Computed values

YCrCl6 (R3, No. 146) by r²SCAN+rVV10 -> unit cell volume (hexagonal axes, 24 atoms) 615.1 Å³